DFT results

We ran r2SCAN+U on PtNiO2 (#166) and found that its total spin moment is 1.03 μB per formula unit. We ran r2SCAN on MoLi4As3 (#12) and found that its total spin moment per formula unit is 0.00 μB. When Fe2Mn (#65) is calculated with PBE (remark: another spin order may be lower), the total spin moment is 5.25 μB/formula unit. We ran PBE on Ru2LaKO6 (#123) (remark: another spin order may be lower) and found that its total spin moment is 1.09 μB/formula unit. When CrTi2HfC4 (#12) is calculated with HSE06 (remark: another spin order may be lower), the total magnetic moment is 2.03 μB/formula unit. We ran r2SCAN on OsMoB2 (#26) and found that its magnetic moment per formula unit is 0.00 μB. We ran r2SCAN on RhKCsF6 (#156) (remark: another spin order may be lower) and found that its magnetic moment is 1.00 μB per formula unit. When ZrTi2Ge (Cmcm) is calculated with r2SCAN+rVV10, the total magnetization is 0.00 μB per formula unit. We ran r2SCAN+rVV10 on La7TeI12 (#148) and found that its total magnetic moment is 0.00 μB/formula unit. When Lu7Bi8HfO32 (I4) is calculated with r2SCAN, the total magnetic moment is 0.00 μB per formula unit. We ran PBEsol on Re4WC3 (#187) and found that its net magnetic moment is 0.00 μB/formula unit. We ran r2SCAN+rVV10 on In8NiSe6 (#58) and found that its total magnetic moment is 0.00 μB/formula unit. When ThGeTe (#62) is calculated with r2SCAN, the net moment per formula unit is 0.00 μB. When AlCo4Ge (#26) is calculated with r2SCAN, the total spin moment is 4.68 μB/formula unit. When RuCa3O6 (#148) is calculated with r2SCAN, the net magnetic moment is 2.0 μB/formula unit. We ran r2SCANh on Bi6Y17LaO36 (#1) and found that its net magnetic moment is 0.00 μB per formula unit. When TiCoNiAl (F-43m) is calculated with MVS (remark: doubtful), the magnetic moment per formula unit is 1.92 μB. We ran PBE on Hf4Cr2BN (P-3m1) (remark: another spin order may be lower) and found that its magnetic moment is 4.34 μB per formula unit. We ran PBEsol+SOC on C2H4N2NiO4 (#14) (remark: not the ground state) and found that its net moment is 2.00 μB/formula unit. We ran HSE06 on rubidium metasilicate (Rb2SiO3) (#63) and found that its magnetic moment per formula unit is 0.00 μB. When Rh3Ru2FeTi2B2 (#55) is calculated with r2SCAN (remark: the magnetic order is undecided), the total magnetic moment is 4.49 μB per formula unit. When Hf3Lu2La2O12 (#2) is calculated with PBE, the net magnetic moment is 0.00 μB per formula unit. We ran r2SCAN+U on Ba5Mn3Os2O15 (R-3m) and found that its net moment per formula unit is 7.0 μB. We ran r2SCAN on Pd3NiFe4 (#12) and found that its net magnetic moment is 13.83 μB/formula unit. When MnCrO4 (I-4) is calculated with r2SCAN+U, the total magnetization is 0.00 μB per formula unit. We ran rev-vdW-DF2 on La2O (#166) (remark: the magnetic order is undecided) and found that its total spin moment per formula unit is 0.00 μB. We ran r2SCAN on strontium hexafluorozirconate (SrZrF6) (#225) and found that its magnetic moment is 0.00 μB/formula unit. We ran r2SCAN on HgAg2SiTe4 (#7) and found that its magnetic moment is 0.00 μB per formula unit. We ran HSE06 on Na6LaBi3 (R-3m) and found that its net moment is 0.00 μB/formula unit. We ran BEEF-vdW on Sr3NaSbO6 (#167) and found that its net moment per formula unit is 0.00 μB. We ran r2SCAN+rVV10 on IrTa2O7 (P21/c) and found that its magnetic moment is 0.00 μB/formula unit. When Ba2Cu2H5Br (P63/mmc) is calculated with r2SCAN+rVV10, the net moment is 0.00 μB/formula unit.